[rVV10] spinel MnV2O4: E_f = -2.21 eV per atom